Computed values

According to PBE+D3(BJ), orthorhombic AlB3N3P (space group Pmm2) has a conventional cell volume (Z = 1) of 89.17 Å³.

According to DFT-PBE, hexagonal LaPdP (space group P63/mmc) has a volume of the conventional unit cell of 127.5 Å³, a number of atoms in the cell of 6 and a volume per atom of 21.25 Å³.

According to DFT-PBEsol, trigonal InGaAl4P6 (space group P3m1) has a cell volume V of 254.1 Å³ and a number of atoms in the cell of 12.

At the MACE-MPA-0 (machine-learned potential) level, monoclinic InAl2AsSb2 (space group Cm) shows a unit-cell volume of 352.1 Å³ and a number of formula units Z of 2.

At the MACE-MPA-0 (machine-learned potential) level, tetragonal YRhAu2 (space group I4/mmm) shows a cell volume V (Z = 2) of 150.0 Å³.

At the DFT-r2SCAN level, monoclinic La4PSbBi2 (space group P2/m) shows a unit cell volume (8 atoms) of 273.3 Å³.

At the MACE-MPA-0 (machine-learned potential) level, tetragonal Co5WSi4 (space group P4/mmm) shows a conventional cell volume of 109.3 Å³ and a number of formula units Z of 1.

According to DFT (LDA), M'-YTaO4 (space group P2/c) has a cell volume of 141.1 Å³ and a number of atoms in the cell of 12.

At the PET-MAD-S 1.6 (machine-learned potential) level, WZ AlAs shows a unit cell volume of 91.81 Å³ and a number of atoms in the cell of 4.

According to HSEsol, α-HfNI has a unit cell volume of 143.6 Å³ and a number of formula units Z of 2.

At the DFT-r2SCAN level, monoclinic ZrNbNi (space group P21/m) shows a cell volume (Z = 2) of 103.2 Å³.

At the DFT-PBE level, vacancy-ordered double perovskite Cs2PtCl6 shows a cell volume V (36 atoms) of 1082 Å³.